Simulation summary

## Mg3Ga3Si2SbO14 (P321, #150)
DFT-r2SCAN results
unit cell volume (23 atoms): 254.6 Å³

## BaLa3As3S (P-6m2)
DFT-PBEsol results
unit cell volume: 270.1 Å³
number of atoms in the cell: 8